Within r2SCAN+rVV10, a neutral Ge vacancy in ZrWGe (Pnma) (24-atom cell, from the pure elements) (remark: doubtful: it includes the strain energy of another functional's geometry) is found to have a formation enthalpy of 3.80 eV.

AlGaNbTi (Pmmm, orthorhombic) ((100) in-plane biaxial strain of +2%, no out-of-plane cell relaxation) was studied in optB86b-vdW, where its calculated bandgap equals 0.00 eV.

Within r2SCAN, Y4N2Te2S (C2/m) is found to have an electron polaron coupling constant α of 1.35, an e⁻ polaron binding energy of 55 meV, an electron-polaron mass m<sub>pol</sub> of 0.86 m₀, a hole–LO-phonon Fröhlich coupling α<sub>h</sub> of 1.13, a hole-polaron binding energy E<sub>b</sub> of 46 meV and a hole effective mass including the polaron correction of 0.52 m₀.

A neutral nickel vacancy (VNi) in Fe<sub>2</sub>NiPt (I4/mmm, tetragonal) (32-site supercell, all Δμ = 0 relative to the elemental phases) was studied in HSE06 (remark: doubtful: it includes the strain energy of another functional's geometry), where its formation enthalpy equals 1.71 eV.

Within r2SCAN, Ga<sub>2</sub>InN<sub>3</sub> (Cmc2<sub>1</sub>, orthorhombic) is found to have an a-axis lattice thermal conductivity at room temperature (r2SCAN, phonon BTE) of 62.56 W m-1 K-1, a lattice thermal conductivity along the b axis at room temperature (BTE, r2SCAN) of 66.90 W m-1 K-1, a lattice thermal conductivity κ<sub>L</sub> in the c direction at room temperature from the phonon BTE with the r2SCAN functional of 68.89 W m-1 K-1, a κ-weighted median phonon MFP (r2SCAN, BTE, 300 K) of 435.9 nm, an isotopically pure average lattice thermal conductivity at room temperature (r2SCAN, BTE) of 69.94 W m-1 K-1 and a 4ph scattering rate Γ<sub>4ph</sub> normalised by the total rate for heat-carrying modes at room temperature (BTE with r2SCAN force constants) of 4.0 %.

The (310) surface of Li2B12H12 (Fm-3) was studied in r2SCAN (remark: perhaps lowered by a distortion), where its specific surface energy equals 0.04 J m⁻².

Interstitial N in Sr3P6O6N8 (P-3) was studied in r2SCAN with HSE06 band edges (remark: further charges may be stable), where its no-phonon line energy for electron trapping by the defect in charge state +1 equals 4.15 eV, its relaxation energy for electron capture in charge state +1 equals 1.55 eV, its luminescence peak if a centre of charge +1 captures an electron radiatively equals 2.59 eV and its full width at half maximum of the emission band at room temperature for electron capture at charge +1 equals 0.95 eV.

Within r2SCAN+rVV10, At<sub>3</sub>Rh (C2/m, monoclinic) is found to have a hole mass along an axis tilted 9° from [101] of 1.1 m₀, a hole eff. mass (b direction) of 2.0 m₀ and a hole mass along an axis tilted 8° from [10−1] of 4.3 m₀.

RhTe2 (Pa-3) was studied in Meep, on r2SCAN, where its wire-grid polarizer extinction ratio at 193 nm equals 23.1 dB and its transmission of the wire grid at 193 nm equals 28 %.

AuIn<sub>5</sub>Te<sub>8</sub> (C2, monoclinic) was studied in r2SCAN+rVV10, where its m<sub>h</sub> at 5° to the (100) plane normal equals 0.26 m₀, its hole eff. mass (b direction) equals 0.67 m₀ and its hole effective mass m<sub>h</sub>* at 5° from [001] equals 1.2 m₀.

Within r2SCAN, Ag<sub>4</sub>Mg<sub>3</sub>Y (P4/mmm, tetragonal) is found to have a spectral reflectance R(λ) at 450 nm of 64 %, a spectral reflectance R(λ) at 550 nm of 73 %, a spectral reflectance R(λ) at 633 nm of 74 % and a spectral reflectance R(λ) at 650 nm of 73 %.

Ag<sub>2</sub>Cd<sub>2</sub>Pt (Cm, monoclinic) was studied in r2SCAN, where its near-Fermi-level density of states (DOS, window half-width ≈ 0.2 eV) equals 0.299 states/eV per atom.

chromium diselenide (R3m, rhombohedral) was studied in r2SCAN+rVV10, where its energy above hull (E<sub>hull</sub>) equals 151 meV/atom, its atomisation energy per atom equals 3.59 eV atom⁻¹ and its density equals 5.75 g cm⁻³.

Al<sub>0.6</sub>Si<sub>0.32</sub>Y<sub>0.08</sub>O<sub>1.66</sub> glass was studied in r2SCAN+rVV10 (remark: a learned potential made the glass), where its density equals 3.070 g cm⁻³, its Young's modulus of elasticity equals 111.858 GPa, its average cation CN equals 4.491, its bond length averaged over all bonds equals 1.816 angstrom and its energy of formation from the elements equals -3.170 eV atom⁻¹.

AlIr<sub>3</sub>Sc<sub>2</sub> (P6<sub>3</sub>/mmc, hexagonal) was studied in r2SCAN, where its modulus of the aluminum nuclear quadrupole coupling e²Qq/h equals 10.4 MHz and its highest nuclear quadrupole resonance frequency of aluminum equals 3.13 MHz.

BiRhTe (P2<sub>1</sub>3, cubic) was studied in r2SCAN, where its m<sub>e</sub>* equals 1.20 m₀.